r²SCAN gives V2Ir3Zn (space group P4/mmm) (at 3 GPa) a volume change of -1.127 %. HSE06 gives PbCd3S3Se (space group R3m) (at 4 GPa) a volume change of -6.770 %. r²SCAN gives Rh$_8$Cu (space group I4/mmm, no. 139) (at 4 GPa) a volume change of -1.463 %.